DFT results

HfNbV2O8 (Pmmm) by PBE+U (remark: another spin order may be lower) -> magnetic moment per formula unit 3.00 μB
RuMn3Hf2 (R-3m) by GAM (remark: another spin order may be lower) -> total magnetic moment per formula unit 5.31 μB
BaCO3·H2O (P21/m) by r2SCAN+rVV10 -> magnetic moment 0.00 μB per formula unit
CaLi2Na2P2 (R-3m) by r²SCAN -> net magnetisation per formula unit 0.00 μB
FeY2Ge2 (C2/m) by r²SCAN -> net magnetic moment 0.00 μB per formula unit
ScTiTe2 (P-3m1) by r²SCAN -> net magnetic moment 0.00 μB per formula unit
SnSr3Li2Sb4 (I-42d) by r²SCAN -> net magnetic moment 0.00 μB per formula unit
MnRu6Al (P4/mmm) by PBE (remark: another spin order may be lower) -> magnetic moment per formula unit 0.69 μB
AlCrTi4N2 (P-6m2) by LDA (remark: another spin order may be lower) -> total magnetic moment 2.47 μB/formula unit
P2I6O2 (P1) by optB86b-vdW -> magnetic moment per formula unit 0.00 μB
TaSb3O10 (P1) by r²SCAN -> total magnetic moment per formula unit 0.00 μB
FeKSe2 (I-42d) by r²SCAN -> net moment per formula unit 0.00 μB
Re2AgO6 (P4/mmm) by r²SCAN (remark: the magnetic order is undecided) -> total magnetic moment 0.00 μB per formula unit
Cu2CrGeSe4 (I-42m) by HSE06 (remark: another spin order may be lower) -> net magnetic moment 4.0 μB per formula unit
GdSH (P-6m2) by SCAN+rVV10 (remark: other calculations of this phase find no net moment) -> magnetic moment per formula unit 7.00 μB
NaAuF6 (R-3) by r²SCAN -> magnetic moment 0.00 μB/formula unit
FeSbO4 (P-421m) by r2SCAN+U -> net magnetic moment 0.00 μB per formula unit
CoCsS2 (Immm) by PBEsol (remark: other calculations of this phase find no net moment) -> net magnetisation per formula unit 0.56 μB
Y3B (I4/mmm) by r²SCAN (remark: the magnetic order is undecided) -> net moment per formula unit 0.33 μB
CuLi3 (Pnma) by r²SCAN -> net moment 0.00 μB/formula unit
ZnHgS2 (R3m) by r²SCAN -> net magnetic moment 0.00 μB per formula unit
BiCoMg14 (P-6m2) by r²SCAN -> magnetic moment 0.00 μB/formula unit
Co3Lu (R-3m) by AM05 -> total spin moment 3.55 μB per formula unit
Pb3SiO8 (P3_221) by r²SCAN -> magnetic moment 0.00 μB/formula unit
ZrLi2TeO6 (R3) by PBE -> net magnetic moment 0.00 μB per formula unit
Ag2S (Cmcm) by r2SCAN+rVV10 -> magnetic moment 0.00 μB per formula unit
Hf2PNS (R-3m) by r2SCAN+rVV10 -> net magnetic moment 0.00 μB/formula unit
delafossite GaCuO2 by r2SCAN+U+rVV10 -> total magnetic moment per formula unit 0.00 μB
ZrIn2F6 (P-3m1) by PBE -> total magnetic moment 0.00 μB/formula unit
Fe3Pd (P-6m2) by PBEsol (remark: doubtful; another spin order may be lower) -> magnetic moment 2.90 μB per formula unit
Sr3Ge2Sb4 (P2_1/c) by r2SCANh -> total spin moment 0.00 μB/formula unit
SnBa4S5 (I4/m) by r2SCAN+rVV10 -> net moment per formula unit 0.00 μB